{"formula": "BrI5Nb2", "sg": "#59", "xc": "r2SCAN+rVV10", "total spin moment [μB per formula unit]": 0.00}
{"formula": "YOs2Ir3", "sg": "P6/mmm", "xc": "r²SCAN", "total spin moment [μB per formula unit]": 2.85}
{"formula": "CrIr6V", "sg": "#123", "xc": "HSE", "remark": "another spin order may be lower", "total spin moment [μB per formula unit]": 1.66}
{"formula": "F3NaV", "sg": "#70", "xc": "r2SCAN+rVV10", "total spin moment [μB per formula unit]": 0.00}
{"formula": "O4Rb2SnZn", "sg": "#20", "xc": "r²SCAN", "total spin moment [μB per formula unit]": 0.00}
{"formula": "AgTi", "sg": "#221", "xc": "WC", "remark": "another spin order may be lower", "total spin moment [μB per formula unit]": 0.98}
{"formula": "CsLaO2", "sg": "R-3m", "xc": "r²SCAN", "total spin moment [μB per formula unit]": 0.00}
{"formula": "L21 GaNi2V", "xc": "revTPSS", "total spin moment [μB per formula unit]": 0.00}
{"formula": "LuOCl", "sg": "P213", "xc": "r2SCAN+rVV10", "total spin moment [μB per formula unit]": 0.00}
{"formula": "Pt2Se3Te3V", "sg": "#156", "xc": "v2-sregTM", "remark": "another spin order may be lower", "total spin moment [μB per formula unit]": 1.55}
{"formula": "Au3Te2Tl2", "sg": "#12", "xc": "r2SCAN+rVV10", "total spin moment [μB per formula unit]": 0.00}
{"formula": "Cu2Ge3Li6Zn", "sg": "#44", "xc": "r2SCAN+rVV10", "total spin moment [μB per formula unit]": 0.00}